With r2SCAN+rVV10, we obtain for hexagonal Sr(0001) on top of D88 Ti5Si3(0001) a work of separation W_sep of 1.99 J/m^2, a d_min (film–substrate) of 3.24 Å and a CPD of -1.62 eV. With r2SCAN+rVV10, we obtain for cubic InSb(110) on top of cubic PbTiO3(110) a work of separation W_sep of 0.58 J/m^2, a d_min (film–substrate) of 2.02 Å and an interface dipole barrier of 0.83 eV. Calculations on hexagonal Mg(10-10) on top of hexagonal MnTe(10-10), lattice match 3 with r2SCAN+rVV10 (remark: this method failed a lab check: work of separation) yield a work of separation W_sep of 0.607 J/m^2. Calculations on Fm-3m ScSe(100) on Fm-3m Au(100) with r2SCAN+rVV10 yield a work of separation W_sep of 1.77 J/m^2, a d_min (film–substrate) of 2.63 Å and a CPD of -2.14 eV. With r2SCAN+rVV10, we obtain for tetragonal TiAl(101) on top of C49 ZrSi2(021) a work of separation W_sep of 3.16 J/m^2, a d_min (film–substrate) of 2.38 Å and a CPD of -0.48 eV. With r2SCAN+rVV10, we obtain for I4/mmm Ba2ZrO4(001) on P63mc BeO(10-10) a work of separation W_sep of 1.59 J/m^2, a d_min (film–substrate) of 1.71 Å and an interface dipole barrier of -3.26 eV. Calculations on P63/mmc MoSe2(0001) on R-3m MgB9N(0001) with r2SCAN+rVV10 yield a work of separation W_sep of 0.49 J/m^2, a d_min (film–substrate) of 2.64 Å and an interface dipole barrier of 0.12 eV. Calculations on H-phase Ti2AlN(0001) on top of NaCl-type HoAs(100) with r2SCAN+rVV10 yield a work of separation W_sep of 2.59 J/m^2, a d_min (film–substrate) of 2.56 Å and a CPD of 0.85 eV. Calculations on orthorhombic Cu2SnTe3(121) on top of hexagonal Ru(0001), lattice match 2 with r2SCAN+rVV10 yield a work of separation W_sep of 2.45 J/m^2, a d_min (film–substrate) of 2.54 Å and a CPD of -0.254 eV. With r2SCAN+rVV10, we obtain for tetragonal Ni3P(100) on top of B1 MgO(100), lattice match 2 (remark: this method failed a lab check: work of separation) a work of separation W_sep of 1.02 J/m^2. Calculations on rhombohedral Ni3S2(21-31) on top of orthorhombic TiSi(110), lattice match 2 with r2SCAN+rVV10 yield a work of separation W_sep of 1.90 J/m^2, a d_min (film–substrate) of 2.16 Å and a CPD of 1.24 eV. With r2SCAN+rVV10, we obtain for tetragonal WSi2(001) on top of cubic Rb2TeCl6(100) (remark: this method failed a lab check: work of separation) a work of separation W_sep of 0.33 J/m^2. With r2SCAN+rVV10, we obtain for tetragonal YSi2(001) on top of trigonal Sc2C(0001) a work of separation W_sep of 2.97 J/m^2, a d_min (film–substrate) of 2.68 Å and a CPD of 0.34 eV. With r2SCAN+rVV10, we obtain for rhombohedral Bi2GeTe4(0001) on top of cubic SrTiO3(110) a work of separation W_sep of 0.32 J/m^2, a d_min (film–substrate) of 3.20 Å and an interface dipole barrier of 0.10 eV. With r2SCAN+rVV10, we obtain for cubic Nb3Sn(111) on top of cubic HfO2(111) (remark: this method failed a lab check: work of separation) a work of separation W_sep of 1.93 J/m^2. Calculations on monoclinic La2SiO5(100) on top of monoclinic LuNbO4(010) with r2SCAN+rVV10 yield a work of separation W_sep of 0.97 J/m^2, a d_min (film–substrate) of 2.28 Å and an interface dipole barrier of -1.93 eV. Calculations on R-3m CdCl2(0001) on Fm-3m Tl2PtCl6(111) with r2SCAN+rVV10 yield a work of separation W_sep of 0.219 J/m^2, a d_min (film–substrate) of 3.33 Å and an interface dipole barrier of -0.162 eV. Calculations on monoclinic YTaO4(001) on top of orthorhombic perovskite NaMgF3(001), lattice match 3 with r2SCAN+rVV10 yield a work of separation W_sep of 1.37 J/m^2, a d_min (film–substrate) of 1.99 Å and an interface dipole barrier of 0.709 eV. With r2SCAN+rVV10, we obtain for rhombohedral Bi(01-12) on top of cubic ScPt3(110), lattice match 3 a work of separation W_sep of 2.81 J/m^2, a d_min (film–substrate) of 2.73 Å and a CPD of -0.759 eV. With r2SCAN+rVV10, we obtain for cubic NaF(100) on top of matlockite-type NdOCl(001) a work of separation W_sep of 0.19 J/m^2, a d_min (film–substrate) of 2.96 Å and an interface dipole barrier of -0.03 eV. Calculations on β-Ta2N(0001) on top of cubic AlSb(111)B with r2SCAN+rVV10 (remark: this method failed a lab check: work of separation) yield a work of separation W_sep of 3.33 J/m^2. Calculations on P6422 TaSi2(0001) on R-3m Bi2Se3(0001) with r2SCAN+rVV10 (remark: this method failed a lab check: work of separation) yield a work of separation W_sep of 0.83 J/m^2. Calculations on cubic LuMg(100) on top of monoclinic La2Si2O7(011) with r2SCAN+rVV10 (remark: this method failed a lab check: work of separation) yield a work of separation W_sep of 1.31 J/m^2. With r2SCAN+rVV10, we obtain for cubic InP(110) on top of antifluorite K2Te(111), lattice match 2 a work of separation W_sep of 0.261 J/m^2, a d_min (film–substrate) of 2.91 Å and an interface dipole barrier of 1.69 eV. With r2SCAN+rVV10, we obtain for orthorhombic LaRh(010) on top of trigonal SrZn2As2(10-11) (remark: this method failed a lab check: work of separation) a work of separation W_sep of 1.37 J/m^2. With r2SCAN+rVV10, we obtain for Mo(110) on InTaO4(−111) (wolframite structure) (remark: this method failed a lab check: a work of adhesion's change between two substrates) a work of separation W_sep of 2.22 J/m^2, a metal–substrate work of adhesion Wa (not exceeding 2σ_metal) of 2.22 J/m^2 and a contact angle of 110 degrees. With r2SCAN+rVV10, we obtain for cubic HfO2(110) on top of B3 BeTe(110) a work of separation W_sep of 0.84 J/m^2, a d_min (film–substrate) of 1.47 Å and an interface dipole barrier of -0.66 eV. With r2SCAN+rVV10, we obtain for body-centered cubic Ra(100) on top of trigonal La2O3(01-11) (remark: this method failed a lab check: work of separation) a work of separation W_sep of 0.49 J/m^2. Calculations on fcc Ni(100) on top of tetragonal MnF2(100) with r2SCAN+rVV10 (remark: this method failed a lab check: work of separation) yield a work of separation W_sep of 1.08 J/m^2. With r2SCAN+rVV10, we obtain for hexagonal TiB2(10-11) on top of cubic GaSb(110) (remark: this method failed a lab check: work of separation) a work of separation W_sep of 1.61 J/m^2. Calculations on cubic Sr3SnO(111) on top of rhombohedral PdCoO2(0001) with r2SCAN+rVV10 yield a work of separation W_sep of 4.43 J/m^2, a d_min (film–substrate) of 2.15 Å and a CPD of -4.96 eV. With r2SCAN+rVV10, we obtain for Bi(0001) on Y2Si2O7(110) (thortveitite structure) (remark: this method failed a lab check: a work of adhesion's change between two substrates) a work of separation W_sep of 0.33 J/m^2, a metal–substrate work of adhesion Wa (not exceeding 2σ_metal) of 0.33 J/m^2 and a contact angle of 86 degrees.